DFT results

[r2SCAN] CaMg7Ni5 (Imm2): plasma energy ħω_p = 3.89 eV, rms band velocity at the Fermi level = 4.40 ×10⁵ m/s, bulk resistivity × electron mean free path = 15.3 ×10⁻¹⁶ Ω m², plasma frequency along the direction where it is lowest = 3.12 eV, maximum Drude plasma frequency = 4.54 eV, resistivity–mean free path product along the best axis = 11.9 ×10⁻¹⁶ Ω m²